{"compound": "NbCrAl", "space_group": "Amm2, #38", "method": "r²SCAN", "magnetic moment [μB per formula unit]": 0.00}
{"compound": "CaNiH3", "space_group": "Pm-3m", "method": "r²SCAN", "magnetic moment [μB per formula unit]": 0.00}
{"compound": "Mo2Cr4Mn5", "space_group": "R-3m", "method": "PBEsol", "magnetic moment [μB per formula unit]": 0.00}
{"compound": "Cu2Mn2AsSb", "space_group": "P4mm, #99", "method": "PBE", "remark": "not the ground state", "magnetic moment [μB per formula unit]": 4.17}
{"compound": "Fe3Rh3Si2", "space_group": "P-4m2, #115", "method": "r²SCAN", "magnetic moment [μB per formula unit]": 10.58}
{"compound": "HfMnAuRh", "space_group": "F-43m, #216", "method": "SOGGA11", "remark": "another spin order may be lower", "magnetic moment [μB per formula unit]": 4.46}
{"compound": "FeIr2Ni", "space_group": "I-4m2, #119", "method": "PBEsol", "magnetic moment [μB per formula unit]": 2.52}
{"compound": "Cu2HgSiTe2Se2", "space_group": "Fmm2, #42", "method": "r2SCAN+rVV10", "magnetic moment [μB per formula unit]": 0.00}